First-principles data

r2SCAN+rVV10 predicts that LaNi2Al3 (P6/mmm) has a unit-cell volume of 100.2 Å³, a number of atoms in the cell of 6 and a volume per atom of 16.70 Å³.

DFT (PBE) predicts that GeSi5C6 (P3m1) has a unit cell volume of 129.3 Å³ and a number of formula units Z of 1.

DFT (PBEsol) gives Ta (tantalum metal) (Im-3m) a volume of the conventional unit cell (2 atoms) of 35.30 Å³ and a volume per atom of 17.65 Å³.

DFT (PBEsol) predicts that Au4In4SnBi3 (Pm) has a unit cell volume of 303.6 Å³, a number of atoms in the cell of 12 and a volume per atom of 25.30 Å³.

r2SCAN meta-GGA predicts that Mg2PbZnSe4 (I-42m) has a conventional cell volume of 449.7 Å³ and a number of formula units Z of 2.

HSE06 hybrid DFT gives Ba2CeTaO5N (I4mm) a unit cell volume (20 atoms) of 311.8 Å³.

DFT (PBEsol) gives Ni2Ta4S7O5 (Amm2) a unit cell volume of 661.3 Å³, a number of formula units Z of 2 and a volume per atom of 18.37 Å³.

MACE-MPA-0 (machine-learned potential) predicts that Ba2NH (P-3m1) has a unit cell volume (Z = 1) of 97.60 Å³ and a volume per atom of 24.40 Å³.

r2SCAN+rVV10 gives CsInAs (Immm) a cell volume V (Z = 4) of 456.5 Å³.

HSE06 hybrid DFT predicts that BeMg2SeS2 (Cm) has a cell volume V (Z = 4) of 500.7 Å³ and a volume per atom of 20.86 Å³.

r2SCAN-L predicts that RhIn2 (I4/mcm) has a volume of the conventional unit cell of 246.0 Å³ and a number of atoms in the cell of 12.

DFT (PBEsol) predicts that Y3C (Immm) has a unit-cell volume of 197.2 Å³ and a number of atoms in the cell of 8.

vdW-DF-cx predicts that MnP-type tungsten phosphide has a volume of the unit cell of 115.4 Å³, a number of atoms in the cell of 8 and a volume per atom of 14.43 Å³.

r2SCAN meta-GGA predicts that Mn6FeZnN2 (P4/mmm) has a unit cell volume (10 atoms) of 122.0 Å³.

r2SCAN+rVV10 predicts that HfHTeCl (R3m) has a conventional cell volume (hexagonal axes, Z = 3) of 235.9 Å³.

DFT (PBEsol) gives WO3 (tungsten(VI) oxide) (P-42_1m) a conventional cell volume (Z = 4) of 222.4 Å³.

r2SCAN meta-GGA predicts that rocksaline MgMoN2 has a volume of the conventional unit cell of 77.12 Å³ and a number of formula units Z of 2.

r2SCAN meta-GGA predicts that WN2 (tungsten dinitride) (P6_3/mmc) has a volume of the unit cell of 71.88 Å³ and a number of formula units Z of 2.

MACE-MPA-0 (machine-learned potential) gives NiHgF3 (Pm-3m) a volume of the unit cell of 67.48 Å³, a number of atoms in the cell of 5 and a volume per atom of 13.50 Å³.

r2SCAN meta-GGA gives CaMn3O4 (I-42m) a unit cell volume of 220.3 Å³, a number of formula units Z of 2 and a volume per atom of 13.77 Å³.

RPBE gives WS3 (tungsten trisulphide) (Pm-3m) a unit cell volume (Z = 1) of 105.2 Å³.

r2SCAN meta-GGA predicts that HfZr (P-6m2) has a cell volume V of 45.84 Å³, a number of formula units Z of 1 and a volume per atom of 22.92 Å³.

PET-MAD-S 1.6 (machine-learned potential) predicts that HfSn2 (P6_222) has a volume of the conventional unit cell (Z = 3) of 199.6 Å³.

PET-OMAD-S+D3(BJ) (machine-learned potential) gives Cs2Sr2AsSb (P4mm) a volume of the unit cell of 241.2 Å³ and a number of formula units Z of 1.